First-principles data

DFT-r2SCAN predicts that F on O's site next to N on O's site in Si2N2O (Cmc21) (remark: F_O–N_O(-2) has rearranged away from the named sites) has an Eb for (F(O)-N(O))^{2-} from F(O)^{1-} + N(O)^{1-} (energy cost of separating the pair) of -0.41 eV.
r2SCAN+D4 gives Hg3S2O7 (#1) a formation energy from the elements of -1.02 eV per atom.